{"compound": "Ni3CoTe8", "space_group": "C2/m", "method": "r²SCAN+rVV10", "ħω_p [eV]": 3.58, "Fermi-surface rms average of v_F [×10⁵ m/s]": 5.06, "ρ·λ [×10⁻¹⁶ Ω m²]": 21.6, "minimum plasma energy ħω_p [eV]": 3.11, "largest intraband plasma frequency [eV]": 3.96, "resistivity–mean free path product along the best axis [×10⁻¹⁶ Ω m²]": 19.1}
{"compound": "Hf5BN4", "space_group": "I4/m", "system": "at 1.5 GPa", "method": "HSE", "average DOS within approximately ±0.2 eV of the Fermi level [states/eV per atom]": 0.211}
{"compound": "RuSn2", "space_group": "I4/mcm", "method": "GGA-PBEsol", "average DOS within approximately ±0.4 eV of the Fermi level [states/eV per atom]": 0.673, "Drude plasma energy ħω_p averaged over directions [eV]": 5.422, "in-plane Drude plasma frequency [eV]": 5.798, "intraband plasma energy for polarisation parallel to the c axis [eV]": 4.577, "ρ_0λ averaged over transport directions [10⁻¹⁶ Ω m²]": 10.68, "in-plane ρλ product [10⁻¹⁶ Ω m²]": 9.753}
{"compound": "Ti2VSi2", "space_group": "P4/mbm", "system": "-0.5% uniaxial strain along [110]", "method": "MACE-MPA-0 (machine-learned potential)", "remark": "without LO-TO splitting", "ω_max(Γ) [cm⁻¹]": 423}
{"compound": "AlSiO3", "space_group": "P-31m", "system": "holes", "method": "HSE06 + spin-orbit coupling", "(PF/τ)_max (300 K) [×10¹⁰ W/(m K² s)]": 6.0, "(PF/τ)_max (600 K) [×10¹⁰ W/(m K² s)]": 23, "(PF/τ)_max (900 K) [×10¹⁰ W/(m K² s)]": 42}
{"compound": "Ni6CuAl", "space_group": "P4/mmm", "method": "r²SCAN + spin-orbit coupling", "μ₀M_spin [T]": 0.39}
{"compound": "KAlVF6", "space_group": "Imma", "method": "r²SCAN+U", "closest Al–F contact distance [angstrom]": 1.79, "closest V–F contact distance [angstrom]": 2.06, "closest K–F contact distance [angstrom]": 2.72}
{"compound": "C8H7Cl4N2O2", "space_group": "P2_1/m", "system": "at 3 GPa", "method": "LDA", "average DOS within approximately ±0.4 eV of the Fermi level [states/eV per atom]": 0.035}